Simulation summary

## Co9AgCu2 (P-1), -1.5% biaxial strain in the (001) plane
MACE-MPA-0 (machine-learned potential) results
energy relative to the unstrained structure: 4.290 meV/atom
average in-plane stress (σ_xx + σ_yy)/2 (tensile > 0): -3.971 GPa

## Co3Si7 (Im-3m, cubic)
DFT (r2SCAN) results
number of electrons in occupied 3d states per Co atom: 8.1
Co 3d-band center vs. VBM (occupied states): -3.04 eV
number of electrons in occupied 3p states per Si atom: 2.7
Si 3p-band center vs. VBM (occupied states): -5.07 eV